Ba2LaBO5 [I4/mcm]
functional: an estimate of Ce³⁺'s light (r2SCAN+U ΔSCF and a learned potential's force constants, scaled to measurement)
remark: in a strongly distorted host
estimated Ce³⁺ 5d→4f emission energy: 2.65 eV

Ba2SnS4 [P21/c]
functional: an estimate of Ce³⁺'s light (r2SCAN+U ΔSCF and a learned potential's force constants, scaled to measurement)
estimated Ce³⁺ 5d→4f emission energy: 2.46 eV

scheelite-type WBaO4
functional: an estimate of Ce³⁺'s light (r2SCAN+U ΔSCF and a learned potential's force constants, scaled to measurement)
estimated Ce³⁺ 5d→4f emission energy: 3.68 eV